Computed values

We ran DFT (r2SCAN) on orthorhombic PbGa2O4 in Ama2, no. 40 and found that its phonon contribution to the entropy (T = 50 K) is 22.4 J/(mol K), its phonon contribution to the entropy (T = 100 K) is 58.1 J/(mol K), its phonon contribution to the entropy (T = 200 K) is 121.1 J/(mol K), its phonon contribution to the entropy (T = 298 K) is 170.8 J/(mol K), its phonon contribution to the entropy (T = 600 K) is 275.8 J/(mol K) and its phonon contribution to the entropy (T = 1000 K) is 361.2 J/(mol K).
When orthorhombic NiZn2 in Cmcm, no. 63 is calculated with r2SCAN, harmonic, at constant volume, the harmonic phonon specific heat C_ph at 298 K using the r2SCAN functional is 70.8 J/(mol K).